Computed values

We ran r²SCAN on Y3Ag4Ge2Si2 (Immm) and found that its electrons per atom (filled shells, Ge 4p) is 3.2, its band centre from the Fermi level (filled shells, Ge 4p) is -2.79 eV, its electrons per atom (filled shells, Si 3p) is 3.4 and its band centre from the Fermi level (filled shells, Si 3p) is -3.02 eV.